Calculations on the barium lanthanum magnesium silicide BaLaMg5Si3 (Imm2, orthorhombic) with r2SCAN yield a unit-cell volume of 961.5 Å³, a number of formula units Z of 4 and a volume per atom of 24.04 Å³.